Y3Au3Sb4 (space group I-43d) by r²SCAN with HSE06 band edges => p-type pinning energy E_pin(p) − E_VBM -0.24 eV, n-type Fermi-level limit below the conduction band edge -0.19 eV
half-Heusler YNiSb by r²SCAN with HSE06 band edges => p-type pinning energy E_pin(p) − E_VBM -0.97 eV, n-type Fermi-level limit below the conduction band edge -0.96 eV
half-Heusler TaRuSb by r²SCAN with HSE06 band edges => p-type pinning energy E_pin(p) − E_VBM -0.02 eV, n-type Fermi-level limit below the conduction band edge -0.17 eV
orthorhombic BaSi₆ON₈ (space group Imm2) by r²SCAN with HSE06 band edges => p-type pinning energy E_pin(p) − E_VBM 1.93 eV, n-type Fermi-level limit below the conduction band edge 1.48 eV
orthorhombic CuScHfS₄ (space group Imma) by r²SCAN with HSE06 band edges => p-type pinning energy E_pin(p) − E_VBM 0.36 eV, n-type Fermi-level limit below the conduction band edge -0.41 eV
PdSe2 (space group P21/c) by r²SCAN+rVV10 with HSE06 band edges => p-type pinning energy E_pin(p) − E_VBM -1.14 eV, n-type Fermi-level limit below the conduction band edge -0.31 eV
monoclinic TlAlGeS₃ (space group P2₁/m) by r²SCAN with HSE06 band edges => p-type pinning energy E_pin(p) − E_VBM -0.45 eV, n-type Fermi-level limit below the conduction band edge 1.20 eV